Simulation summary

According to r2SCAN, Ti5Fe6Ga [Cmmm] has a cell volume per atom of 12.4 Å^3/atom.

At the PBEsol level, ZrTa<sub>5</sub>Pt<sub>2</sub> [P-4m2] shows a N(E) within ~0.2 eV of E<sub>F</sub> of 0.726 states/eV per atom, a VRH shear modulus G of 105.3 GPa, a Young's modulus (Voigt–Reuss–Hill average) of 273.6 GPa, a c<sub>11</sub> of 449.2 GPa, a c<sub>12</sub> of 123.5 GPa and a c<sub>13</sub> of 117.4 GPa.

At the r2SCAN level, Hf<sub>2</sub>SnC (hafnium tin carbide) [R3m] shows an EFG V<sub>zz</sub> (Sn) of -28.7 ×10²¹ V/m², a η<sub>Q</sub>(Sn) of 0.00, an EFG V<sub>zz</sub> (C) of 0.08 ×10²¹ V/m² and a η<sub>Q</sub>(C) of 0.00.

At the r²SCAN+rVV10 level, BaSbS2F [P-1] shows an energy of exfoliation of 20.7 meV/Å², an exfoliation energy E<sub>exf</sub> of 39 meV atom⁻¹ and an ionisation energy I of the free-standing layer of 5.94 eV.

At the r2SCAN level, CeAuAl [Pnma] shows a (ρλ)_max (worst transport axis) of 25.0 ×10⁻¹⁶ Ω m² and a spin polarization of the current of -29 %.

At the r2SCAN level, TaNiRhPt [I-4m2] shows an abs. cross section per particle volume (small sphere in water, 400–700 nm) of 7.9 μm²/μm³ and an abs. cross section per particle volume (small sphere in water, 700–1350 nm) of 5.0 μm²/μm³.

At the r2SCAN level, Li<sub>3</sub>PaNp<sub>3</sub>S<sub>8</sub> [R-3m] shows an E_above_hull of 48 meV atom⁻¹, a cohesive energy (E<sub>coh</sub>) of 5.08 eV atom⁻¹ and a crystal density of 5.78 g/cm^3.

At the r2SCAN level, Tc2FeSi [Fm-3m] shows a crystal density of 9.05 g/cm^3, a decomposition energy ΔE<sub>d</sub> (compound minus competing phases) of -5 meV atom⁻¹, a cohesive energy (E<sub>coh</sub>) of 5.79 eV atom⁻¹ and a N(E<sub>F</sub>) of 0.63 per eV per atom.

According to r²SCAN+U, SrNpZrO6 [P-31c] has a total magnetic moment per atom of 0.11 μ_B/atom.

At the PBEsol+SOC level, Hf<sub>4</sub>AgZnN<sub>2</sub> [P-6m2] (remark: doubtful: it includes the strain energy of another functional's geometry) shows a formation energy of -1.02 eV atom⁻¹.

At the HSE06+D3(BJ) level, C<sub>7</sub>H<sub>8</sub>O<sub>2</sub>Te [P-1] shows a computed band gap of 2.87 eV.

At the r2SCAN level, Nb<sub>14</sub>RhIr [Cmmm] shows a hyperbolic bandwidth of 0.00 eV and an avg. Im ε<sub>inter</sub> for λ from 800 to 2500 nm of 62.

At the r2SCAN level, Ba<sub>3</sub>Bi<sub>2</sub>InO<sub>9</sub> [P-3m1] (remark: metallic, and in good metals electrons carry most of the heat) shows a B/G of 1.73, a longitudinal acoustic velocity of 5.44 km s⁻¹, a speed of sound (transverse waves) of 3.11 km s⁻¹, a Debye-averaged speed of sound of 3.46 km s⁻¹, a Debye characteristic temperature of 412 K and an amorphous limit of the lattice thermal conductivity of 1.0 W/mK.

At the PET-MAD-S 1.6 (machine-learned potential) level, LaZnAl [P63mc] (remark: doubtful: it relaxed to a cell whose proportions differ from the given one's by over 8%) shows a cell volume per atom of 23.9 Å^3/atom.

According to r²SCAN+rVV10, VTe3 [P21/m] has an elastic constant C<sub>46</sub> of 2.9 GPa.

According to r²SCAN+rVV10 shifted to the HSE06 gap, C<sub>12</sub>H<sub>11</sub>F<sub>3</sub>N<sub>6</sub> [P-1] has a long-wavelength limit of the optical refractive index n<sub>∞</sub> of 1.66, a high-frequency dielectric constant of 2.76, an index of refraction at 589 nm of 1.70, a Δn (long-wavelength limit) of 0.329, a birefringence Δn at 589 nm of 0.361 and a ν<sub>d</sub> of 26.

According to r²SCAN+rVV10, CsErTa<sub>6</sub>Br<sub>18</sub> [P-31c] has a first-neighbor distance r(Ta–Br) of 2.59 Å, a first-neighbor distance r(Er–Br) of 2.78 Å and a first-neighbor distance r(Cs–Br) of 3.93 Å.

According to r2SCAN, ScMn<sub>5</sub>Al<sub>7</sub> [Imm2] has a (ρλ)_max (worst transport axis) of 48.3 ×10⁻¹⁶ Ω m².

According to r2SCAN, a neutral titanium interstitial in Ti<sub>5</sub>Pd [P4/mmm] (Ti-rich environment, 24 atoms per supercell) has an E<sub>f</sub> of 2.95 eV.

At the r²SCAN shifted to the HSE06 gap level, TlBiP<sub>2</sub>S<sub>6</sub> [P2<sub>1</sub>] shows a long-wavelength limit of the optical refractive index n<sub>∞</sub> of 2.65, a high-frequency dielectric constant of 7.01, an index of refraction at 589 nm of 2.88, a Δn (long-wavelength limit) of 0.124, a birefringence Δn at 589 nm of 0.140 and a threshold energy for direct absorption of 1 per micrometer of 2.83 eV.

At the r²SCAN+D4 level, BiAs [R3m] shows a cell volume per atom of 28.0 Å^3/atom.

At the r²SCAN+rVV10 level, C12H26Br2N2O2 [P-1] shows a bulk modulus B of 13 GPa.

According to r²SCAN+rVV10, the Cr(110)–ThO<sub>2</sub>(110) interface (remark: this method failed a lab check: a work of adhesion's change between two substrates) has a contact angle θ of 120 °.

According to HSE06, ZnAl<sub>10</sub>O<sub>16</sub> [R3m] has a computed band gap of 6.41 eV.

According to r²SCAN+U, Cs<sub>2</sub>Li<sub>2</sub>NiF<sub>6</sub> [C2/m] has an E_above_hull of 64 meV atom⁻¹ and a crystal density of 4.60 g/cm^3.

According to r²SCAN+rVV10, BaSr3Pd [Cmmm] has a cell volume per atom of 46.7 Å^3/atom.

According to r2SCAN, ordered Cd<sub>0.75</sub>Hg<sub>0.25</sub>Se [Pm] (-2.4% biaxial strain parallel to (100)) has a distance from selenium to the furthest atom in its first coordination sphere of 2.660 Å and a (100) out-of-plane strain of 2.180 %.

At the r2SCAN level, Na<sub>2</sub>Ta<sub>2</sub>Se<sub>3</sub>S [P3m1] (+2% (0001) biaxial strain, out-of-plane dimension fixed) shows a hole effective mass m<sub>h</sub>* harmonically averaged over directions of 0.662 m0, an elastic strain energy of 9.751 meV atom⁻¹ and a mean in-plane normal stress in the tension-positive convention of 3.824 GPa.

At the r²SCAN+D4 level, a neutral potassium vacancy in KCuS [P6<sub>3</sub>/mmc] (24 atoms per supercell, pure elements as reference) shows an E<sub>f</sub> of 1.80 eV.

At the PBEsol level, Rb2ZrF4Cl2 [C2/m] (on the lattice of Rb2TiF4Cl2) shows an orientationally averaged electronic relative permittivity ε<sub>r</sub>,∞ of 2.540 and a mean long-wavelength refractive index of 1.594.

According to r2SCAN, Ta3In [P4/mmm] has a formation energy of 0.00 eV atom⁻¹.

At the r2SCAN level, Li<sub>5</sub>ReN<sub>4</sub> [Pmmn] shows a mean onsite force constant of the lithium atoms of 72 N/m, a mean onsite force constant of the rhenium atoms of 982 N/m and a mean onsite force constant of the nitrogen atoms of 282 N/m.